DFT results

Within r2SCAN+rVV10, orthorhombic CuTi2SbO6 (space group Amm2) is found to have a unit-cell volume of 229.6 Å³ and a number of atoms in the cell of 20.
Sc3AlN4 (space group Cm) was studied in r²SCAN, where its unit cell volume (16 atoms) equals 201.5 Å³ and its volume per atom equals 12.60 Å³.
Within HSE06, monoclinic Cs3RbAg2Bi2 (space group Pm) is found to have a volume of the conventional unit cell of 353.1 Å³, a number of formula units Z of 1 and a volume per atom of 44.14 Å³.
cubic La3Sn (space group Pm-3m) was studied in PBE, where its volume of the unit cell equals 128.5 Å³ and its number of atoms in the cell equals 4.
Within PET-OMat-S (machine-learned potential), trigonal YGaN2 (space group P3m1) is found to have a unit cell volume of 60.64 Å³ and a number of formula units Z of 1.
monoclinic Ca2CoCrO5 (space group Cc) was studied in PBE+U, where its conventional cell volume (Z = 4) equals 449.6 Å³ and its volume per atom equals 12.49 Å³.
monoclinic RbK2TlI4 (space group P2/m) was studied in SevenNet-l3i5 (machine-learned potential), where its unit-cell volume equals 380.4 Å³ and its number of atoms in the cell equals 8.
tetragonal ZrSiSe4 (space group I4_1/amd) was studied in r²SCAN, where its unit cell volume (24 atoms) equals 599.8 Å³.